{"compound": "Sc3C4", "space_group": "P4/mmm", "method": "DFT-r2SCAN", "magnetization M [μ_B/atom]": 0.0}
{"compound": "VMo3Se8", "space_group": "P-6m2", "method": "r2SCAN+rVV10", "V magnetic moment [μB]": 1.03}
{"compound": "post-perovskite CaRhO3", "system": "(011) face, top layer 2 O, then O", "method": "DFT-r2SCAN", "vertical relaxation of surface oxygen (negative towards the centre of the slab) [Å]": -0.05}
{"compound": "Pd8RhSe15", "space_group": "P1", "method": "r2SCAN+rVV10", "cell volume per atom [Å³ per atom]": 20}
{"compound": "Rb2UO2S2", "space_group": "C2/m", "method": "r2SCAN+rVV10", "compression modulus [GPa]": 33}
{"compound": "ScTi4Ga5", "space_group": "P4/mmm", "method": "MS0", "density of states within about 0.2 eV of the Fermi energy [states/eV per atom]": 0.591, "DOS spin polarization near E_F [%]": 8.18, "maximum spin magnetic moment on a single atom [μB]": 0.438}
{"compound": "Cu12Ga3Ge", "space_group": "Fmm2", "system": "-0.5% biaxial strain in the (100) plane", "method": "DFT-r2SCAN", "cell volume per atom [Å³ per atom]": 12}
{"compound": "amorphous HfO2", "system": "interstitial H, mean over sites", "method": "DFT-HSE06", "remark": "this method missed its lab check; a learned potential made the glass", "vertical transition level (-1 → 0) relative to the valence band maximum [eV]": 0.24, "E_C − E_t, vertical transition -1 → 0 [eV]": 5.39}
{"compound": "HfAuAg", "space_group": "I4mm", "system": "neutral Ag vacancy, 27-atom cell", "method": "DFT-HSE06", "density of states within about 0.4 eV of the Fermi energy [states/eV per atom]": 0.365}
{"compound": "Mg3PtO2(BO3)2", "space_group": "C2/m", "system": "at 300 K", "method": "DFT-r2SCAN", "median velocity of phonons carrying heat along the worst-conducting direction [km/s]": 2.8, "median relaxation time τ of the heat carriers in the most thermally resistive direction [ps]": 31}
{"compound": "Mg4Nb2O9", "space_group": "P-3c1", "system": "interstitial Mg", "method": "r2SCAN with HSE06 band edges", "remark": "further charges may be stable", "ZPL position for hole capture by a center of charge +1 [eV]": 4.21, "relaxation energy for hole capture in charge state +1 [eV]": 0.40, "average phonon energy for hole capture in charge state +1 [meV]": 76, "Huang–Rhys factor (lower bound) for hole capture in the +1 charge state": 5.3, "ΔE_b (classical, nonradiative hole capture, q = +1) [eV]": 9.07, "E_em (radiative h⁺ capture, initial charge +1) [eV]": 3.81}
{"compound": "C11H8Br2", "space_group": "P21", "method": "r2SCAN+rVV10", "average QTAIM charge of Br [e]": -0.15}
{"compound": "CdSn2I6", "space_group": "C2/m", "method": "r2SCAN+rVV10", "cell volume per atom [Å³ per atom]": 36}
{"compound": "cubic GaN(110)/trigonal SrMg2N2(0001) interface", "method": "r2SCAN+rVV10 with HSE06 band edges", "barrier height for holes going from GaN to SrMg2N2 [eV]": -0.740, "barrier height for electrons going from SrMg2N2 to GaN [eV]": -0.682}
{"compound": "chalcopyrite cadmium germanium diphosphide", "system": "Mn_Ge", "method": "r2SCAN with HSE06 band edges", "PL band width W(300 K) for electron capture by the 0 state [eV]": 0.22}
{"compound": "crystalline Zr3AlC4 on amorphous ZrO2 with 2 O/nm² between them", "method": "r2SCAN with HSE06 band edges", "remark": "a learned potential made the glass; doubtful", "hole Schottky barrier [eV]": 4.337}
{"compound": "Mg2BiSbO6", "space_group": "R-3", "method": "DFT-r2SCAN", "remark": "without LO-TO splitting", "maximum zone-center phonon frequency (no LO-TO splitting) [1/cm]": 698}
{"compound": "Hg2ReF6", "space_group": "P-31m", "method": "DFT-HSE06", "magnitude of the largest Re magnetic moment within atomic spheres [μB]": 0.89}
{"compound": "MgGaRhO4", "space_group": "Imma", "method": "DFT-r2SCAN", "average energy of the polar longitudinal-optic modes [meV]": 72}
{"compound": "RuAl4Ni5", "space_group": "P3m1", "method": "PET-OMat-S (machine-learned potential)", "remark": "without LO-TO splitting", "maximum zone-center phonon frequency (no LO-TO splitting) [1/cm]": 362}
{"compound": "Sc2SiAs", "space_group": "Cmcm", "method": "DFT-r2SCAN", "V_zz(Si) [×10²¹ V/m²]": -3.20, "η of the EFG at Si": 0.18, "V_zz(As) [×10²¹ V/m²]": -3.14, "η of the EFG at As": 0.09, "magnitude of the As quadrupole coupling constant [MHz]": 23.6, "As NQR frequency ν_NQR (highest line) [MHz]": 11.8}
{"compound": "K3AmO4", "space_group": "P2/c", "method": "DFT-r2SCAN", "formation energy relative to the convex hull [meV/atom]": 0.0, "cohesive energy of the solid [eV/atom]": 4.15, "mass density [g/cm³]": 5.00, "formation energy E_f calculated with spin–orbit coupling (SOC) [eV/atom]": -2.196}
{"compound": "Zn2Ga8Al", "space_group": "C2/m", "method": "DFT-r2SCAN", "remark": "elastically unstable", "single-crystal elastic constant C44 [GPa]": -0.4, "single-crystal elastic constant C55 [GPa]": 23.7, "single-crystal elastic constant C66 [GPa]": 11.5, "single-crystal elastic constant C15 [GPa]": -10.6, "single-crystal elastic constant C25 [GPa]": 8.2, "single-crystal elastic constant C35 [GPa]": -2.0}
{"compound": "TiMoSi", "space_group": "Pnma", "method": "DFT-r2SCAN", "average interband dielectric loss factor ε″ over the 800–2500 nm band": 36}